{"compound": "CoGaTeO6", "space_group": "P42nm", "system": "at 300 K", "method": "r²SCAN+U", "lattice thermal conductivity (a) [W/(m K)]": 28, "lattice thermal conductivity (b) [W/(m K)]": 28, "lattice thermal conductivity (c) [W/(m K)]": 35}
{"compound": "Zn2TeSe", "space_group": "Cm", "system": "Te on Zn's site, site 2a at 0.24 0 0.75", "method": "r²SCAN+rVV10 with HSE06 band edges", "zero phonon line (electron capture at charge +1) [eV]": 1.38, "relaxation energy (electron capture at charge +1) [eV]": 0.35, "mean phonon energy (electron capture at charge +1) [meV]": 18, "lower bound on the Huang Rhys factor (electron capture at charge +1)": 20.0, "classical barrier to nonradiative capture (electron capture at charge +1) [eV]": 0.75, "emission peak if radiative (electron capture at charge +1) [eV]": 1.03}
{"compound": "BiSc5Se4", "space_group": "Immm", "method": "DFT-r2SCAN", "density [g/cm³]": 5.73, "energy above competing phases [meV/atom]": 63, "cohesive energy [eV/atom]": 4.83, "states at Fermi level [per eV per atom]": 0.58}
{"compound": "monolayer MoSe2 on V(100)", "method": "r²SCAN+rVV10", "remark": "the sheet didn't stay whole", "unrelaxed work of separation [J/m²]": 2.873, "spacing [Å]": 2.071, "work function of the contact [eV]": 3.875, "change of vacuum level on adding the sheet [eV]": 0.750}
{"compound": "Ta2GaC MAX phase", "space_group": "P63/mmc", "method": "DFT-PBEsol", "resistivity at 300 K [μΩ cm]": 17.8}
{"compound": "CaCu4As2", "space_group": "R-3m", "method": "HSE06 + spin-orbit coupling", "undoped Seebeck coefficient with scattering by density of states (300 K) [μV/K]": -10, "undoped Seebeck coefficient with scattering by density of states (600 K) [μV/K]": -7, "undoped Seebeck coefficient with scattering by density of states (900 K) [μV/K]": -6}
{"compound": "Ag2V2O7", "space_group": "C2/c", "method": "DFT-HSE06", "sizes of the largest moments within atomic spheres (Ag) [μB]": 0.50}
{"compound": "Cd2BeSSe2", "space_group": "P3m1", "method": "DFT-HSE06", "calculated band gap [eV]": 1.98}
{"compound": "ZrOS", "space_group": "P213", "method": "DFT-r2SCAN", "Fröhlich coupling α of the electrons": 1.40, "binding of the electrons' large polaron [meV]": 85.0, "Fröhlich coupling α of the holes": 1.25, "binding of the holes' large polaron [meV]": 76.1, "mass of the holes' large polaron [mₑ]": 1.478}
{"compound": "BaSn3As3", "space_group": "R-3", "method": "r²SCAN+rVV10", "states at Fermi level with spin-orbit coupling [per eV per atom]": 0.13}
{"compound": "Ba2CdB6O12", "space_group": "R-3", "system": "(10-11) surface, ending in O over O, from the bulk band edges", "method": "DFT-r2SCAN", "surface ionization energy [eV]": 7.04}
{"compound": "Pm-3m LaPd3(111) on F-43m BAs(111)A, fit 3", "method": "r²SCAN+rVV10", "shortest distance across [Å]": 2.12, "interface dipole [eV]": -1.39}
{"compound": "tetradymite-type Bi2Te2Se", "space_group": "R-3m", "system": "-3% uniaxial strain along [1-100]", "method": "rVV10", "remark": "doubtful: the gap is so narrow that the bands may be crossed or inverted", "calculated smallest direct gap [eV]": 0.128, "experimental value": "Bi2Te2Se (R-3m): band gap = 0.3 eV (n-type)"}
{"compound": "Ba3SnSe3S", "space_group": "R3m", "method": "G0W0 with spin-orbit coupling", "calculated band gap [eV]": 2.14}
{"compound": "NbPd4", "space_group": "I4/m", "system": "-0.5% biaxial strain in the (001) plane", "method": "DFT-HSE06", "lowest optical phonon at the zone centre (negative if imaginary) [cm⁻¹]": 130.0}
{"compound": "BaMo3O10", "space_group": "P21/c", "system": "C on O's site, site 4e at 0.37 0.12 0.11, in the growth that favours it most", "method": "r²SCAN with HSE06 band edges", "formation energy with Fermi level at valence band top (charge +4) [eV]": -5.09, "formation energy with Fermi level at valence band top (charge +3) [eV]": -2.21, "formation energy with Fermi level at valence band top (charge +1) [eV]": 4.07, "formation energy with Fermi level at valence band top (charge 0) [eV]": 7.09, "formation energy with Fermi level at valence band top (charge -1) [eV]": 10.38, "formation energy with Fermi level at valence band top (charge -2) [eV]": 13.18}
{"compound": "Gd2YN3", "space_group": "P-3m1", "method": "DFT-r2SCAN", "electrons per atom (filled shells, N 2p)": 4.1, "band centre from the Fermi level (filled shells, N 2p) [eV]": -2.05}
{"compound": "WCoNi2", "space_group": "I4/mmm", "method": "DFT-r2SCAN", "volume [Å³/atom]": 11.5}
{"compound": "Sr3MgGeN4", "space_group": "Pnna", "method": "DFT-r2SCAN", "electron effective mass [m_e]": 0.32}
{"compound": "Bi2O3", "space_group": "P-3m1", "method": "DFT-HSE06", "calculated least direct gap [eV]": 2.43, "experimental value": "Bi2O3 (β, tetragonal, P-421c): band gap = 2.58 eV"}
{"compound": "InBiO4", "space_group": "Cmmm", "system": "-1.5% biaxial strain in the (001) plane", "method": "DFT-r2SCAN", "remark": "doubtful", "lowest optical phonon at the zone centre (negative if imaginary) [cm⁻¹]": 38.51}
{"compound": "Hf2Pt2ZnHg", "space_group": "C2/m", "system": "+1.6% biaxial strain in the (001) plane, other dimensions held", "method": "SevenNet-l3i5 (machine-learned potential)", "lowest optical phonon at the zone centre (negative if imaginary) [cm⁻¹]": 36.10}
{"compound": "GaAl4BAs6", "space_group": "Cm", "method": "DFT (LDA)", "remark": "doubtful: it includes the strain energy of another functional's geometry", "formation energy [eV/atom]": -0.29}
{"compound": "Rb2MgPa2Se6", "space_group": "C2/m", "method": "r²SCAN+rVV10 shifted to the HSE06 gap", "calculated onset above band gap [eV]": 0.14, "onset of direct absorption at 10 per μm [eV]": 4.40, "direct absorption at 589 nm [per μm]": 0.00, "efficiency of an ideal solar cell 0.5 μm thick by direct absorption [%]": 12.5}
{"compound": "NaAg5Si3O9", "space_group": "P212121", "method": "DFT-r2SCAN", "density [g/cm³]": 5.36, "energy above competing phases [meV/atom]": 50, "cohesive energy [eV/atom]": 4.76}
{"compound": "TlSmP2Se6", "space_group": "P21", "method": "DFT-r2SCAN", "remark": "signs depend on the cell's orientation", "second-harmonic coefficient (d22) [pm/V]": 38.0, "second-harmonic coefficient (d23) [pm/V]": 8.56, "second-harmonic coefficient (d16) [pm/V]": 4.01, "second-harmonic coefficient (d14) [pm/V]": -2.12}
{"compound": "C9H10NO12Pr", "space_group": "P-1", "method": "DFT-HSE06", "remark": "4f levels left out", "calculated band gap [eV]": 4.48}
{"compound": "In13P11S3", "space_group": "P3", "system": "(11-20) surface", "method": "DFT-r2SCAN", "surface energy [J/m2]": 0.63}
{"compound": "Tb2FeC4", "space_group": "Ibam", "method": "DFT-r2SCAN", "mean linear thermal expansion (100 K) [ppm/K]": 3.3, "mean linear thermal expansion (200 K) [ppm/K]": 5.9, "mean linear thermal expansion (300 K) [ppm/K]": 7.2, "mean linear thermal expansion (400 K) [ppm/K]": 7.9, "mean linear thermal expansion (500 K) [ppm/K]": 8.3, "mean linear thermal expansion (700 K) [ppm/K]": 8.7}
{"compound": "In2HfGeTe6", "space_group": "P-62m", "method": "r²SCAN+rVV10", "volume [Å³/atom]": 33.2}
{"compound": "ordered Hf0.75Zr0.25S2", "space_group": "R-3m", "system": "Al substitutional on Hf (Al_Hf)", "method": "r²SCAN+rVV10 with HSE06 band edges", "remark": "further charges may be stable", "transition level above valence band (+1/-1) [eV]": 0.20, "transition level below conduction band (+1/-1) [eV]": 1.50}
{"compound": "SbAsTeSe2", "space_group": "R3m", "method": "r²SCAN shifted to the HSE06 gap + spin-orbit coupling", "refractive index at long wavelengths": 5.61, "electronic permittivity": 31.5, "refractive index at 589 nm": 5.57, "birefringence at long wavelengths": 0.725, "birefringence at 589 nm": 1.390, "onset of direct absorption at 1 per μm [eV]": 0.60}